r2SCAN predicts that Y3TiPt12 (P4/mmm) has a DOS at the Fermi level of 0.59 per eV per atom.
r2SCAN predicts that intermetallic ZnInGa₆ (No. 123) has a DOS at the Fermi level of 0.35 per eV per atom.